DFT results

We ran r2SCAN+rVV10 shifted to the HSE06 gap on C16H14N2S3 (space group P-1, triclinic) and found that its refractive index at 589 nm (at 43° from a) is 1.81, its refractive index at 589 nm (at 35° from c) is 1.91 and its refractive index at 589 nm (at 32° from b) is 2.04.
We ran r2SCAN with HSE06 band edges on Zn on Cu's site in Cu2ZnSiS4 (space group Pc) (site 2a at 0.25 0.33 0.75) (remark: further charges may be stable) and found that its transition level above valence band (+1/-1) is 2.55 eV and its transition level below conduction band (+1/-1) is 0.51 eV.
When Sc3HfPt4 (space group Pmmm) is calculated with r2SCAN meta-GGA, the mean Bader basin volume (Sc) is 10.2 Å³, the mean Bader basin volume (Hf) is 12.5 Å³ and the mean Bader basin volume (Pt) is 25.1 Å³.
We ran r2SCAN+rVV10 on rhombohedral CdCN2(01-12)/SiO2(001) [P41212] and found that its shortest distance across is 1.74 Å and its interface dipole is -3.33 eV.
We ran r2SCAN+rVV10 on YbCaAsBr (space group R3m, rhombohedral) and found that its field gradient Vzz (Ca) is 1.53 ×10²¹ V/m², its field gradient's asymmetry (Ca) is 0.00, its quadrupole coupling size (Ca) is 1.51 MHz, its highest NQR line (Ca) is 0.323 MHz, its field gradient Vzz (As) is 3.83 ×10²¹ V/m² and its field gradient's asymmetry (As) is 0.00.
When ZnAu2F8 (space group P21/c) is calculated with r2SCAN shifted to the HSE06 gap, the onset of direct absorption at 1 per μm is 4.14 eV, the theoretical onset above band gap is 0.22 eV, the onset of direct absorption at 10 per μm is 5.46 eV, the direct absorption at 589 nm is 0.00 per μm and the efficiency of an ideal solar cell 0.5 μm thick by direct absorption is 0.0 %.
We ran PET-OMat-S (machine-learned potential) on ordered Mg0.25Zn0.75SnAs2 (space group P1, triclinic) and found that its lowest optical phonon at the zone centre (negative if imaginary) is 43.87 cm⁻¹.
We ran r2SCAN+rVV10 on tetragonal YSi2(001)/tetragonal TmOI(001) (remark: this method failed a lab check: work of separation) and found that its work of separation is 0.341 J/m².
When MnKRb2F6 (space group I4/m, tetragonal) is calculated with r2SCAN+U, the Curie Weiss temperature is 0.002 K.
We ran r2SCAN+rVV10 on K3TlBr4 (space group I4/mmm) and found that its electrons per atom (filled shells, K 3p) is 6.0, its band centre from the valence band top (filled shells, K 3p) is -12.78 eV, its electrons per atom (filled shells, Tl 6s) is 1.9, its band centre from the valence band top (filled shells, Tl 6s) is -3.78 eV, its electrons per atom (filled shells, Tl 6p) is 0.9 and its electrons per atom (filled shells, Br 4p) is 5.7.
When Ag5Cr (space group Cmmm, orthorhombic) is calculated with r2SCAN meta-GGA, the volume is 17.2 Å³/atom.
We ran r2SCAN+SOC on a (100) slab of CuHfSi2 (space group P4/nmm, tetragonal) (7.3 Å thin film) and found that its surface energy is 2.07 J/m2.